Calculated properties

Task: estimate the r²SCAN+rVV10 result for SnS2 (tin sulfide) in #166.
Answer: formation energy -0.52 eV/atom
In the lab, SnS2 (berndtite, P-3m1) shows a formation enthalpy of -40 kcal/mol.

Task: estimate the DFT-HSE06 result for SrPtAuIn intermetallic in #160.
Answer: calculated band gap 0.00 eV

Task: estimate the r²SCAN with HSE06 band edges result for O vacancy in BaMo4O8(PO4)2 in I-42m (site 8i at 0.13 0.13 0.59).
Answer: zero phonon line (electron capture at charge +1) 2.04 eV, relaxation energy (electron capture at charge +1) 0.90 eV, mean phonon energy (electron capture at charge +1) 71 meV, lower bound on the Huang Rhys factor (electron capture at charge +1) 12.6, classical barrier to nonradiative capture (electron capture at charge +1) 0.36 eV and emission peak if radiative (electron capture at charge +1) 1.13 eV

Q: What does r²SCAN with HSE06 band edges give for Al incorporated on the Ge sublattice in Sr7GeN6 in #60?
A: The emission width at 300 K (electron capture at charge 0) is 0.46 eV.

Q: What does DFT-HSE06 give for W on Hf's site next to Y on Zr's site in HfZrO4 in Pc (an ordered alloy) (remark: some electrons of W_Hf–Y_Zr(-5) may be the host's own; some electrons of W_Hf–Y_Zr(-7) may be the host's own; W_Hf–Y_Zr(-7) may not be converged)?
A: The transition level above valence band (-5/-7) is 5.55 eV and the transition level below conduction band (-5/-7) is 0.03 eV.

Q: What does DFT-r2SCAN give for Ni13Al2 intermetallic in #2?
A: The net magnetic moment is 0.43 μB/atom.

Q: What does optB88-vdW give for In incorporated on the Sn sublattice (site 2 of 2) in Sn3Si5 (tin silicide) in #121 (1 out of 15)?
A: The calculated widest gap near the Fermi level is 0.585 eV and the calculated gap between filled and empty levels is 0.000 eV.

Task: estimate the DFT-r2SCAN result for PuRuB2 (plutonium ruthenium boride) in #62.
Answer: field gradient Vzz (Ru) 10.9 ×10²¹ V/m², field gradient's asymmetry (Ru) 0.39, quadrupole coupling size (Ru) 121 MHz, highest NQR line (Ru) 35.4 MHz, field gradient Vzz (B) 0.36 ×10²¹ V/m² and field gradient's asymmetry (B) 0.48

Q: What does DFT-r2SCAN give for TaAl3 intermetallic in #59?
A: The reflectance (450 nm) is 56 %, the reflectance (550 nm) is 54 %, the reflectance (633 nm) is 53 % and the reflectance (650 nm) is 53 %.

Task: estimate the LAK result for NiPdSi2 (nickel palladium silicide) in #26.
Answer: formation energy -0.30 eV/atom

Q: What does DFT-r2SCAN give for CrPt9Ga2 intermetallic in #123?
A: The nearest neighbours (Cr–Pt) is 2.75 Å, the nearest neighbours (Pt–Ga) is 2.75 Å and the nearest neighbours (Pt–Pt) is 2.75 Å.

Task: estimate the OFR2 result for RuPt intermetallic in #166 (remark: doubtful: it includes the strain energy of another functional's geometry).
Answer: formation energy 0.09 eV/atom